DFT results

Crystal  Symmetry  Functional  Remark  Result  experimental value
Pt2Sr6N  P21/c  r²SCAN  -  energy above the convex hull 31 meV per atom; atomisation energy per atom 3.66 eV per atom; density of states at the Fermi energy 0.48 per eV per atom; γ_bare 10.17 mJ/(mol K²); mass density 5.46 g cm⁻³; ΔE_f with SOC -0.644 eV per atom  -
C15b Ni5Hf  -  r²SCAN, quasi-harmonic to first order, at constant pressure, with the electrons' part, if any  -  heat capacity at constant pressure at room temperature (r2SCAN) 144.6 J/(mol K)  -
SbAs2Se6  C2/c  r²SCAN+rVV10  -  energy above the convex hull 111 meV per atom; atomisation energy per atom 2.84 eV per atom; density of states at the Fermi energy 0.28 per eV per atom; γ_bare 5.94 mJ/(mol K²); mass density 5.43 g cm⁻³; ΔE_f with SOC -0.044 eV per atom  -
NiIr2Se5  Cmcm  r²SCAN+rVV10  -  energy above the convex hull 120 meV per atom; atomisation energy per atom 4.48 eV per atom; density of states at the Fermi energy 0.48 per eV per atom; γ_bare 8.96 mJ/(mol K²); mass density 8.32 g cm⁻³; ΔE_f with SOC -0.279 eV per atom  -
Ga4PAs2Sb  Pmm2  PET-OMAD-S (machine-learned potential)  -  frequency of the lowest Γ-point optical mode (negative values denote imaginary frequencies) 56.44 1/cm; average linear thermal expansion coefficient at room temperature 6.002 ppm/°C; mean Gruneisen parameter ⟨γ⟩ (300 K) 0.680; C_P(T = 300 K) 185.92 J/(mol K); entropy at 298.15 K 267.76 J/(mol K)  -
CuHfGe  I4/mmm  r²SCAN  -  vibrational contribution to the entropy at 50 K 9.0 J/(mol K); vibrational contribution to the entropy at 100 K 33.6 J/(mol K); vibrational contribution to the entropy at 200 K 74.7 J/(mol K); vibrational contribution to the entropy at 298 K 102.0 J/(mol K); vibrational contribution to the entropy at 600 K 153.0 J/(mol K); vibrational contribution to the entropy at 1000 K 190.8 J/(mol K)  -
rock-salt MgS  Fm-3m  PBEsol  -  average linear thermal expansion coefficient at room temperature 14.97 ppm/°C; mean Gruneisen parameter ⟨γ⟩ (300 K) 1.650; C_P(T = 300 K) 46.00 J/(mol K); entropy at 298.15 K 50.54 J/(mol K)  linear thermal expansion coefficient = 14.6 10⁻⁶/K (cubic), heat capacity = 45.6 J/(mol K) (298 K), standard entropy = 50.33 J/(mol K) (298.15 K)
RuU2C2  I4/mmm  r²SCAN  -  vibrational contribution to the entropy at 50 K 15.5 J/(mol K); vibrational contribution to the entropy at 100 K 49.0 J/(mol K); vibrational contribution to the entropy at 200 K 103.0 J/(mol K); vibrational contribution to the entropy at 298 K 143.5 J/(mol K); vibrational contribution to the entropy at 600 K 223.5 J/(mol K); vibrational contribution to the entropy at 1000 K 285.5 J/(mol K)  -
a-Hf-Y-Sr-O-N (cation ratio Hf:Y:Sr = 80:12:8, N/(N+O) = 0.06)  -  r²SCAN+rVV10  a learned potential made the glass  phonon entropy S_ph (T = 300 K) 2.55 k_B per atom; E_ZPE 65.1 meV per atom  -
Cu2MgSiS4  Pmn21  r²SCAN, harmonic  -  ratio of the frequencies just above and just below the lowest phonon gap in r2SCAN (1 for a gapless spectrum) 1.04; zero-point energy (ZPE) calculated with r2SCAN 45.7 meV per atom; r2SCAN vibrational entropy at 298 K 217.6 J/(mol K)  -
Co4ZnGa3  P4/mmm  PBEsol+DMFT  -  Sommerfeld coefficient γ 9.784 mJ/(mol K²)  -
PdCuSr2O5  Cmc21  r²SCAN  -  energy above the convex hull 100 meV per atom; atomisation energy per atom 4.57 eV per atom; density of states at the Fermi energy 0.12 per eV per atom; γ_bare 2.52 mJ/(mol K²); mass density 6.02 g cm⁻³  -
W2CuRh  Pmm2  PBEsol+DMFT  -  Sommerfeld coefficient γ 6.892 mJ/(mol K²)  -
RhNi2Mg8  C2/m  r²SCAN  -  energy above the convex hull 73 meV per atom; atomisation energy per atom 2.71 eV per atom; density of states at the Fermi energy 0.39 per eV per atom; γ_bare 10.1 mJ/(mol K²); mass density 3.66 g cm⁻³  -
Ga5Rh9Ca4  R-3m  r²SCAN  -  energy above the convex hull 0.0 meV per atom; atomisation energy per atom 4.66 eV per atom; density of states at the Fermi energy 0.54 per eV per atom; γ_bare 22.9 mJ/(mol K²); mass density 7.68 g cm⁻³  -
amorphous Fe75B25  -  r²SCAN  a learned potential made the glass  phonon entropy S_ph (T = 300 K) 2.81 k_B per atom; E_ZPE 52.8 meV per atom  -